1. Co3CuNi4 (space group P2/m, #10): PBEsol+DMFT γel 162.88 mJ/(mol K²)